Simulation summary

NiSO4·H2O (C2/c) by GGA-PBEsol (remark: in its own antiferromagnetic order) → net magnetization 0.0 Bohr magnetons per atom
K2C2O4 (potassium oxalate) (Pbam, #55) by r²SCAN+rVV10 → net magnetization 0.0 Bohr magnetons per atom
NaCa2IO6 (P21/c, #14) by r²SCAN → net magnetization 0.0 Bohr magnetons per atom
thulium gallium garnet (Tm3Ga5O12) by HSE06+D3 (remark: 4f moments left out) → net magnetization 0.0 Bohr magnetons per atom
Tl4Bi3Sb (P-43m) by r²SCAN+rVV10 → net magnetization 0.0 Bohr magnetons per atom
Fe5Co6Ir (Cmmm) by r²SCAN → net magnetization 2.2 Bohr magnetons per atom
LiTi2CoIr2Al2 (P-4m2, #115) by r²SCAN → net magnetization 0.0 Bohr magnetons per atom
IrPt6AuSi4 (P-43m, #215) by r²SCAN → net magnetization 0.0 Bohr magnetons per atom
CoCu4Al2 (R-3m, #166) by GGA-PBEsol → net magnetization 0.1 Bohr magnetons per atom
Ca2ZnAs2 (Pm, #6) by r²SCAN+rVV10 → net magnetization 0.0 Bohr magnetons per atom
kröhnkite (Na2Cu(SO4)2·2H2O) by r²SCAN+U → net magnetization 0.1 Bohr magnetons per atom
Y4Co4Ga (C2/m) by r²SCAN (remark: the magnetic order is undecided) → net magnetization 0.4 Bohr magnetons per atom
In3AsS6 (C2/m, #12) by r²SCAN+rVV10 → net magnetization 0.0 Bohr magnetons per atom
Ba2AuBi (Fm-3m, #225) by r²SCAN → net magnetization 0.0 Bohr magnetons per atom
ordered HgSn0.5Ge0.5As2 (I-4, #82) by r²SCAN+rVV10 → net magnetization 0.0 Bohr magnetons per atom
kaliochalcite (KCu2H3S2O10) by r²SCAN → net magnetization 0.0 Bohr magnetons per atom
PuCl3 (plutonium trichloride) (P63/m, #176) by WC → net magnetization 1.2 Bohr magnetons per atom
Rb2MnGeI6 (P1, #1) by r²SCAN+U+rVV10 → net magnetization 0.0 Bohr magnetons per atom
K6VP4 (P63mc, #186) by r²SCAN+rVV10 → net magnetization 0.1 Bohr magnetons per atom
Ti4PdBi2 (I4/mcm, #140) by r²SCAN → net magnetization 0.0 Bohr magnetons per atom
IrCo2Ag (R-3m, #166) by vdW-DF-cx → net magnetization 0.8 Bohr magnetons per atom
CrF3 (R-3c) by r²SCAN+SOC → net magnetization 0.7 Bohr magnetons per atom
La4CoAu3 (P4/mmm, #123) by r²SCAN → net magnetization 0.0 Bohr magnetons per atom
FePt2(001) surface (I4/mmm, #139), 17.0 Å thick by MS-B86bl → net magnetization 1.3 Bohr magnetons per atom